DFT results

We ran r2SCAN+rVV10 on BaAuP [Cmcm] and found that its net moment per formula unit is 0.00 μB.